crystal	symmetry	method	result
La2ScHfPt2	Ibam, #72	r2SCAN	Vzz(Sc) 2.28 ×10²¹ V/m²; η of the EFG at Sc 0.36
La12Co6Cu	Im-3, #204	r2SCAN	Vzz(La) -9.29 ×10²¹ V/m²; η of the EFG at La 0.29; abs(CQ) for La 46.3 MHz; highest-frequency La NQR line 9.83 MHz; Vzz(Co) -3.27 ×10²¹ V/m²; η of the EFG at Co 0.23
HfPt2Cu	Pmmn, #59	r2SCAN	Vzz(Cu) 4.07 ×10²¹ V/m²; η of the EFG at Cu 0.02
Fr2NaRhF6	Fm-3m, #225	r2SCAN	Vzz(Fr) 0.00 ×10²¹ V/m²; Vzz(Na) 0.00 ×10²¹ V/m²; Vzz(Rh) 0.00 ×10²¹ V/m²; Vzz(F) 15.3 ×10²¹ V/m²; η of the EFG at F 0.00
CH6Br3CaN3	Pnma, #62	r²SCAN+rVV10	Vzz(Ca) 0.99 ×10²¹ V/m²; η of the EFG at Ca 0.83; abs(CQ) for Ca 0.979 MHz; highest-frequency Ca NQR line 0.194 MHz; Vzz(C) 2.75 ×10²¹ V/m²; η of the EFG at C 0.02
MgNiSn	Pnma, #62	r2SCAN	Vzz(Mg) 1.79 ×10²¹ V/m²; η of the EFG at Mg 0.76; abs(CQ) for Mg 8.60 MHz; highest-frequency Mg NQR line 2.37 MHz; Vzz(Ni) 2.50 ×10²¹ V/m²; η of the EFG at Ni 0.63
KLiMnSe2	I-4m2, #119	r2SCAN	Vzz(K) -0.064 ×10²¹ V/m²; η of the EFG at K 0.02; abs(CQ) for K 0.093 MHz; highest-frequency K NQR line 0.047 MHz; Vzz(Li) -0.006 ×10²¹ V/m²; η of the EFG at Li 0.03
Ca4Cu	C2/m, #12	r2SCAN	Vzz(Cu) 1.94 ×10²¹ V/m²; η of the EFG at Cu 0.97; abs(CQ) for Cu 10.3 MHz; highest-frequency Cu NQR line 5.90 MHz
Sc4PN2	Cmcm, #63	r2SCAN	Vzz(P) -3.71 ×10²¹ V/m²; Vzz(N) -1.10 ×10²¹ V/m²; abs(CQ) for N 0.543 MHz; highest-frequency N NQR line 0.441 MHz
K2Ag2PuSe4	C2/m	r²SCAN+rVV10	Vzz(K) -0.57 ×10²¹ V/m²; η of the EFG at K 0.07; abs(CQ) for K 0.836 MHz; highest-frequency K NQR line 0.419 MHz; Vzz(Ag) 0.70 ×10²¹ V/m²; η of the EFG at Ag 0.77
Ho2HfS5	Pnma, #62	r2SCAN	Vzz(Hf) -10.5 ×10²¹ V/m²; η of the EFG at Hf 0.80; abs(CQ) for Hf 856 MHz; highest-frequency Hf NQR line 171 MHz
LuPt2Si2	I4/mmm, #139	r2SCAN	Vzz(Lu) -2.87 ×10²¹ V/m²; η of the EFG at Lu 0.00; abs(CQ) for Lu 242 MHz; highest-frequency Lu NQR line 51.9 MHz; η of the EFG at Si 0.00
Na2TcF6	P-3m1, #164	r2SCAN	Vzz(Na) -0.38 ×10²¹ V/m²; η of the EFG at Na 0.00; abs(CQ) for Na 0.949 MHz; highest-frequency Na NQR line 0.475 MHz; Vzz(Tc) 2.37 ×10²¹ V/m²; η of the EFG at Tc 0.00
Y2Rh4Ga3Al	P-4m2, #115	r2SCAN	Vzz(Y) -0.65 ×10²¹ V/m²; η of the EFG at Y 0.65; Vzz(Al) -0.32 ×10²¹ V/m²; η of the EFG at Al 0.00; abs(CQ) for Al 1.12 MHz; highest-frequency Al NQR line 0.336 MHz
ScPdZn	I4mm	r2SCAN	Vzz(Sc) 0.16 ×10²¹ V/m²; η of the EFG at Sc 0.00; abs(CQ) for Sc 0.853 MHz; highest-frequency Sc NQR line 0.183 MHz; Vzz(Pd) -4.43 ×10²¹ V/m²; η of the EFG at Pd 0.00
TlBiMnBr6	P-31c, #163	r²SCAN+U+rVV10	Vzz(Tl) -0.93 ×10²¹ V/m²; η of the EFG at Tl 0.00; Vzz(Bi) 0.64 ×10²¹ V/m²; η of the EFG at Bi 0.00; abs(CQ) for Bi 6.54 MHz; highest-frequency Bi NQR line 1.09 MHz